With rMS-RPBEl, we obtain for VRu2O6 (space group Cmmm, no. 65) (remark: doubtful: it includes the strain energy of another functional's geometry) an energy relative to the P42/mnm order of -4.354 meV/atom. Calculations on C_As in AlZnAsS (space group R3m, no. 160) (under the most favorable growth conditions for the defect) with r2SCAN with HSE06 band edges yield a formation energy with Fermi level at valence band top (charge 0) of 2.14 eV and a formation energy with Fermi level at valence band top (charge -1) of 2.22 eV. With vdW-DF3-opt1, we obtain for COS (space group R3m, no. 160) a calculated smallest direct gap of 4.576 eV. With r2SCAN+U shifted to the HSE06 gap, we obtain for Sr4CoTiO8 (space group Cmmm) a refractive index at long wavelengths of 2.21, an electronic permittivity of 4.90, a refractive index at 589 nm of 2.38, a birefringence at long wavelengths of 0.037, a birefringence at 589 nm of 0.027 and an onset of direct absorption at 1 per μm of 2.83 eV. With r2SCAN with HSE06 band edges, we obtain for N_O in Mg5B3O9F (space group Pnma, no. 62) (8d site (0.05, 0.55, 0.74)) a unpaired electrons (charge 0) of 1 and a unpaired electrons (charge -1) of 0.00. Calculations on Ga4GeSb2Te (space group I-42m, no. 121) with r2SCAN+rVV10 yield an elastic constant (C11) of 86.9 GPa, an elastic constant (C12) of 39.8 GPa, an elastic constant (C13) of 39.3 GPa, an elastic constant (C33) of 88.2 GPa, an elastic constant (C44) of 43.1 GPa and an elastic constant (C66) of 43.2 GPa. With r2SCAN+U, we obtain for NaFeGe2O6 (space group C2/c) a rms displacement at 298 K (Ge, a) of 0.065 Å, a rms displacement at 298 K (Ge, b) of 0.074 Å, a rms displacement at 298 K (Ge, c) of 0.069 Å, a rms displacement at 298 K (O, a) of 0.086 Å, a rms displacement at 298 K (O, b) of 0.100 Å and a rms displacement at 298 K (O, c) of 0.094 Å. With r2SCAN with HSE06 band edges, we obtain for H_i in ordered In0.125Al0.875N (space group Cm, no. 8) (under the most favorable growth conditions for the defect) a formation energy with Fermi level at valence band top (charge +1) of -0.91 eV and a formation energy with Fermi level at valence band top (charge -1) of 5.53 eV. With r2SCAN+U, we obtain for brannerite-type V2MnO6 (space group C2/m, no. 12) (at a temperature of 300 K) a lattice thermal conductivity of 4.1 W/(m K), an isotopically pure lattice thermal conductivity of 4.1 W/(m K), a lattice thermal conductivity in 100 nm grains of 3.6 W/(m K), a lattice thermal diffusivity of 1.5 mm²/s, an isochoric heat capacity of 2.70 MJ/(m³ K) and a heat capacity weighted anharmonic linewidth percent of frequency of 3.4. Calculations on SnZrO4 (space group Cmmm, no. 65) with r²SCAN yield a net magnetic moment of 0.0 μB/atom. With GGA-PBEsol, we obtain for Cu_Zn (site 5 of 5) in Zn5Mg2S6Se (space group R3m, no. 160) (1/15 substitution) a calculated widest gap near the Fermi level of 1.691 eV and a calculated gap between filled and empty levels of 0.000 eV. With r²SCAN, we obtain for Rh3H8 (space group Pm-3m, no. 221) a unscreened plasma energy of free electrons of 3.85 eV, a lowest plasmon of 21.23 eV, a plasmonic quality −ε1/ε2 at 633 nm of 0.49, a sunlight absorbed by an opaque piece of 46 %, a daylight through a 10 nm film of 36 % and a mean interband ε2 from 800 to 2500 nm of 21. Calculations on InSiTe3 (space group P-31m) (+2.4% biaxial strain in the (0001) plane, other dimensions held) with r2SCAN+D3(BJ) yield an energy relative to the unstrained cell of 11.54 meV/atom and a mean in-plane stress, positive in tension of 2.325 GPa. Calculations on Sn3S2Se4 (space group P-3m1, no. 164) with HSE06+D3(BJ) yield a lowest optical phonon at the zone centre (negative if imaginary) of 23.99 cm⁻¹. Calculations on Mg2Sc6C (space group Fm-3m) with r²SCAN yield a density of 2.781 g/cm³, a mean distance to the nearest neighbour of 2.478 Å, a lattice constant a of 9.240 Å and a mean distance from the C site to its 6 nearest neighbours of 2.252 Å. With r2SCAN+U+rVV10, we obtain for V3Cs6Br14 (space group P3, no. 143) a net magnetic moment of 0.3 μB/atom.